DFT results

* Sr3Al2Ge3 (Cmcm): DFT-r2SCAN density of states at the Fermi level 0.090 per eV per atom
* orthorhombic Pd4Ca3Si4 (Immm, No. 71): DFT-r2SCAN density of states at the Fermi level 0.40 per eV per atom
* tetragonal ZnAg2Ca2 (P4/mbm, No. 127): DFT-r2SCAN density of states at the Fermi level 0.53 per eV per atom
* tetragonal GaPd4La2P3 (P-4m2, No. 115): DFT-r2SCAN density of states at the Fermi level 0.40 per eV per atom